compound	symmetry	theory	result
YHf	C2/m	PBEsol	unit-cell volume 203.1 Å³; number of atoms in the cell 8; volume per atom 25.38 Å³
Zn3CdSSeTe2	Cm	HSE06	unit-cell volume 423.9 Å³; number of formula units Z 2